First-principles data

PBEsol run on ordered Ti₂Si₀.₅Sn₀.₅ [C2/m] finished: phonon-limited resistivity at 300 K = 51.9 μΩ cm